Crystal & Space group & Method & Energy above hull [meV/atom] & Cohesive energy [eV/atom] & States at Fermi level [per eV per atom] & Unenhanced Sommerfeld coefficient [mJ/(mol K²)] & Density [g/cm³] \\
\hline
Mn3Rh13 & Amm2 & DFT-r2SCAN & 22 & 5.18 & 1.19 & 44.8 & 11.36 \\
VMo3Cr4 & Pmmm & DFT-r2SCAN & 160 & 4.33 & 0.40 & 7.52 & 8.44 \\